DFT results

HfV2Ta6C6 (space group Immm, no. 71) by DFT-PBEsol => formation energy -0.60 eV per atom
Ag2CuIn (space group P3m1, no. 156) by PET-MAD-S 1.6 (machine-learned potential) => lowest optical phonon at the zone centre (negative if imaginary) 63.70 cm⁻¹
Na2HfSi2O7 (space group P-1, no. 2), aluminum-on-silicon substitution (Al(Si)), site 2i at 0.27 0.85 0.85, in the growth that favours it most by r2SCAN with HSE06 band edges => formation energy with Fermi level in mid gap 0.10 eV
Sc3TaSn2 (space group P-3m1, no. 164) by PET-OMAD-S (machine-learned potential) => formation energy -0.48 eV per atom
ordered Sn0.25Si0.75O2 (space group Pmmm, no. 47) by DFT-PBEsol => hole mass (harmonic mean over directions) 1.363 m_e, shear modulus (Hill average) 153.7 GPa, Young's modulus (Hill average) 384.8 GPa, Poisson's ratio (Hill average) 0.252, longitudinal speed of sound in a polycrystal 9.524 km/s
Cs4IrO4 (space group C2/m, no. 12) by DFT-r2SCAN => energy above hull 0.0 meV/atom, cohesive energy 3.70 eV/atom, density 5.85 g/cm³, formation energy with spin-orbit coupling -1.346 eV/atom
AgCoAsO4 (space group I-4) by r2SCAN+U => other spins edge below the valence band top 0.08 eV, other spins edge above the conduction band bottom 0.18 eV
Sr2ZnSbP (space group Ima2, no. 46) by MACE-MPA-0 (machine-learned potential) => formation energy -0.85 eV per atom
TiRhIrGa (space group I-4m2) by DFT-r2SCAN => formation energy -0.92 eV per atom
HgZn4SSe4 (space group R3m, no. 160), -1% biaxial strain in the (10-10) plane by DFT-PBEsol (remark: without LO-TO splitting) => highest zone-center phonon 319 cm⁻¹
KSnVCl6 (space group P312, no. 149) by r2SCAN+U+rVV10 => other spins edge below the valence band top 0.51 eV, other spins edge above the conduction band bottom 1.49 eV
ThH2Se (space group Pmmn, no. 59) by DFT-r2SCAN => formation energy -1.20 eV per atom
Sr3Y2BiCu3FeO12 (space group Amm2, no. 38) by r2SCAN+U => magnetisation 0.16 T
BaGaAsO (space group P63mc, no. 186) by DFT-r2SCAN => electrons per atom (filled shells, Ba 5p) 5.9, band centre from the valence band top (filled shells, Ba 5p) -12.03 eV, electrons per atom (filled shells, Ga 4s) 0.9, band centre from the valence band top (filled shells, Ga 4s) -6.14 eV, electrons per atom (filled shells, Ga 4p) 1.5, band centre from the valence band top (filled shells, Ga 4p) -3.75 eV
ZrV2Ga4 (space group I4/mmm) by DFT-r2SCAN => mean Bader charge (Zr) 1.41 e, mean Bader charge (V) 0.70 e, mean Bader charge (Ga) -0.70 e
NdSeF (space group P4/nmm, no. 129) by DFT-HSE06 => undoped Seebeck coefficient with scattering by density of states (900 K) -853 μV/K
Ba3Mo2O8 (space group C2) by r2SCAN+U => elastic constant (C44) 21.3 GPa, elastic constant (C55) 28.4 GPa, elastic constant (C66) 26.7 GPa, elastic constant (C15) 0.9 GPa, elastic constant (C25) -8.7 GPa, elastic constant (C35) -5.0 GPa
Sc2TiB5 (space group Cmcm, no. 63), (151) facet by DFT-r2SCAN => surface energy 2.50 J/m²
B20 RuGe (space group P213, no. 198), -1% uniaxial strain along [111] by DFT-r2SCAN => lowest optical phonon at the zone centre (negative if imaginary) 117.5 cm⁻¹
Ca4AuSn3 (space group P4/mmm) by DFT-r2SCAN => electrons per atom (filled shells, Au 5d) 9.8, band centre from the Fermi level (filled shells, Au 5d) -4.73 eV, electrons per atom (filled shells, Sn 5s) 1.7, band centre from the Fermi level (filled shells, Sn 5s) -7.14 eV, electrons per atom (filled shells, Sn 5p) 3.5, band centre from the Fermi level (filled shells, Sn 5p) -1.98 eV
Fe8Co3Pt2Ni3 (space group Amm2, no. 38) by DFT-PBEsol => formation energy -0.03 eV per atom
LuAg2ScO4 (space group P-3m1, no. 164) by DFT-r2SCAN => field gradient Vzz (Ag) -19.7 ×10²¹ V/m², field gradient's asymmetry (Ag) 0.00, field gradient Vzz (Lu) 16.6 ×10²¹ V/m², field gradient's asymmetry (Lu) 0.00, quadrupole coupling size (Lu) 1400 MHz, highest NQR line (Lu) 300 MHz
Y2Sc2CSb2 (space group I4/mmm, no. 139), neutral antimony on the yttrium site (Sb(Y)), 35-atom cell, from the pure elements by DFT-r2SCAN => formation energy 3.39 eV
Ni5Zn2 (space group Cccm) by DFT-r2SCAN => resistivity times mean free path along worst axis 15.0 ×10⁻¹⁶ Ω m², spin polarisation of current 48 %
Fe5Co (space group Cmmm, no. 65), on the lattice of Fe5Ir by DFT-r2SCAN => lowest optical phonon at the zone centre (negative if imaginary) 157.5 cm⁻¹
PtNi4 (space group Immm, no. 71) by BEEF-vdW => density of states within about 0.2 eV of the Fermi level 1.542 states/eV per atom, spin polarisation near the Fermi level -76.00 %, largest spin moment on one atom 0.677 μB
NaScMo2O8 (space group P-3m1, no. 164) by DFT-r2SCAN => energy above hull 10 meV/atom, cohesive energy 5.79 eV/atom, density 3.46 g/cm³
FeZrSbO6 (space group P312, no. 149) by r2SCAN+U and HSE06 => elastic constant (C11) 354 GPa, elastic constant (C12) 158 GPa, elastic constant (C13) 149 GPa, elastic constant (C33) 264 GPa, elastic constant (C44) 134 GPa, elastic constant (C15) -18.9 GPa
ScPtP (space group P-6m2) by PET-OMAD-S (machine-learned potential) => formation energy -1.27 eV per atom
Y3Mg2VS8 (space group R-3m, no. 166), at 600 K by DFT-r2SCAN => lattice thermal conductivity (a) 2.7 W/(m K), lattice thermal conductivity (b) 2.7 W/(m K), lattice thermal conductivity (c) 2.6 W/(m K)
GdCmZr2O7 (space group Imma) by DFT-r2SCAN => mean Bader basin volume (Gd) 14.7 Å³, mean Bader basin volume (Cm) 17.0 Å³, mean Bader basin volume (Zr) 10.1 Å³, mean Bader basin volume (O) 14.0 Å³
Ca2Pt4Ge3Si (space group P-4m2, no. 115) by DFT-r2SCAN => calculated band gap with spin-orbit coupling 0.00 eV